Simulation summary

At the BEEF-vdW level, RbHS (space group Cmcm) ((001)-plane biaxial strain: -2%) shows a calculated smallest direct gap of 3.131 eV.

According to sX-LDA, Ga3VO7 (space group R3m) (-1% biaxial strain in the (11-20) plane) has a calculated smallest direct gap of 4.994 eV.